Within HSE06 hybrid DFT, PaOSeI in No. 160 is found to have a computed bandgap of 1.6 eV.
Within r2SCAN meta-GGA, calcium tetraborate in No. 31 (absolute temperature 300 K) is found to have a κL along a in a single 100 nm grain of 4.7 W/(m K), an intragrain lattice thermal conductivity along b for a grain size of 100 nm of 7.9 W/(m K) and a κL along c in a single 100 nm grain of 7.6 W/(m K).
MgRh5Al6 in Immm was studied in r2SCAN meta-GGA, where its L* (CIELAB colour) equals 72, its a* value equals 4, its yellowness (b*) equals 10 and its metric chroma C*ab equals 11.
Within r2SCAN meta-GGA, In₅GaAlN₇ (indium gallium aluminum nitride) in No. 160 (uniaxially strained by -1.5% along [0001]) is found to have a mean transverse strain ε_trans of 0.305 %.
The (001) surface of kukharenkoite-(La) (Ba₂LaC₃O₉F) (O termination above C) was studied in r2SCAN meta-GGA, where its γ_surf equals 0.6 J m⁻².
Within r2SCAN meta-GGA, B in place of Si at the interface of C49-TiSi2(010) on Si(001) (1.69×10¹⁴ per cm²) (remark: another sort of site lies lower; an idealized interface; this method failed its lab check) is found to have a ΔΦBn (doped − undoped) of 0.32 eV.
Within r2SCAN meta-GGA, Pt₇Ag₃ intermetallic in No. 38 is found to have a Fermi-level density of states of 0.98 per eV per atom.
Within r2SCAN meta-GGA, Co₂PtNi intermetallic in No. 139 (biaxially strained by -1% in the (100) plane) is found to have a volume of 12 Å³/atom.